Simulation summary

We ran GGA-PBEsol on IrAl7 in #65 and found that its lowest optical phonon at the zone centre (negative if imaginary) is 96.86 cm⁻¹, its mean linear thermal expansion coefficient at 300 K is 16.21 10⁻⁶/K, its mean Grüneisen parameter at 300 K is 2.335, its heat capacity at constant pressure at 300 K is 187.44 J/(mol K) and its entropy at 298.15 K is 219.76 J/(mol K). When LiAg2Ge in Fm-3m is calculated with PET-OMAD-S (machine-learned potential), the lowest optical phonon at the zone centre (negative if imaginary) is 90.43 cm⁻¹, the mean linear thermal expansion coefficient at 300 K is 25.68 10⁻⁶/K, the mean Grüneisen parameter at 300 K is 2.389, the heat capacity at constant pressure at 300 K is 98.76 J/(mol K) and the entropy at 298.15 K is 158.60 J/(mol K). We ran PET-OMAD-S (machine-learned potential) on Ti6Ga2O in #225 and found that its lowest optical phonon at the zone centre (negative if imaginary) is 129.5 cm⁻¹, its mean linear thermal expansion coefficient at 300 K is 9.341 10⁻⁶/K, its mean Grüneisen parameter at 300 K is 1.435, its heat capacity at constant pressure at 300 K is 202.05 J/(mol K) and its entropy at 298.15 K is 239.94 J/(mol K). We ran GGA-PBEsol on cadmium diarsenide (CdAs2) in #98 (at 3 GPa) and found that its lowest optical phonon at the zone centre (negative if imaginary) is 43.98 cm⁻¹, its mean Grüneisen parameter at 300 K is 0.367, its heat capacity at constant pressure at 300 K is 71.16 J/(mol K) and its entropy at 298.15 K is 118.20 J/(mol K). When ordered Ge0.2Si0.8C in #119 is calculated with PET-OMAD-S (machine-learned potential), the lowest optical phonon at the zone centre (negative if imaginary) is 177.4 cm⁻¹, the mean linear thermal expansion coefficient at 300 K is 2.479 10⁻⁶/K, the mean Grüneisen parameter at 300 K is 0.682, the heat capacity at constant pressure at 300 K is 28.82 J/(mol K) and the entropy at 298.15 K is 21.00 J/(mol K). When Sn2PbSiO8 in #65 is calculated with GGA-PBEsol, the lowest optical phonon at the zone centre (negative if imaginary) is 84.38 cm⁻¹, the mean linear thermal expansion coefficient at 300 K is 4.113 10⁻⁶/K, the mean Grüneisen parameter at 300 K is 0.866, the heat capacity at constant pressure at 300 K is 221.6 J/(mol K) and the entropy at 298.15 K is 213.6 J/(mol K). We ran GGA-PBEsol on delafossite PdCoO2 and found that its lowest optical phonon at the zone centre (negative if imaginary) is 160.9 cm⁻¹, its mean linear thermal expansion coefficient at 300 K is 6.205 10⁻⁶/K, its thermal expansion coefficient across the c axis at 300 K is 6.937 10⁻⁶/K, its thermal expansion coefficient along the c axis at 300 K is 4.741 10⁻⁶/K, its mean Grüneisen parameter at 300 K is 1.420 and its heat capacity at constant pressure at 300 K is 72.36 J/(mol K). We ran PET-OMAD-S (machine-learned potential) on SnGe2SiO8 in Cmmm and found that its lowest optical phonon at the zone centre (negative if imaginary) is 130.1 cm⁻¹, its mean linear thermal expansion coefficient at 300 K is 5.602 10⁻⁶/K, its mean Grüneisen parameter at 300 K is 1.246, its heat capacity at constant pressure at 300 K is 207.5 J/(mol K) and its entropy at 298.15 K is 168.8 J/(mol K).